Computed values

| formula | space group | theory | result |
|---|---|---|---|
| orthorhombic Bi3InO7 | C222_1, No. 20 | r²SCAN+SOC | VB spin splitting 1 meV; spin-splitting energy ΔE (CB) 17 meV |
| hexagonal YTa7O19 (yttrium heptatantalate) | P-6c2, No. 188 | r²SCAN+SOC | VB spin splitting 0.00 meV; spin-splitting energy ΔE (CB) 110 meV |
| monoclinic BaSe3 (barium triselenide) | Pc, No. 7 | r²SCAN+SOC | VB spin splitting 0.00 meV; α (VB spin splitting) 0.06 eV Å; spin-splitting energy ΔE (CB) 5 meV; conduction-band spin-splitting constant α 0.26 eV Å |
| Li3Ca3Bi2Sb | P-62m | r²SCAN+SOC | VB spin splitting 0.00 meV; spin-splitting energy ΔE (CB) 0.00 meV |
| orthorhombic Bi2GeS4 | Pnma, No. 62 | r²SCAN+SOC | VB spin splitting 0.00 meV; α (VB spin splitting) 0.00 eV Å; spin-splitting energy ΔE (CB) 0.00 meV; conduction-band spin-splitting constant α 0.00 eV Å |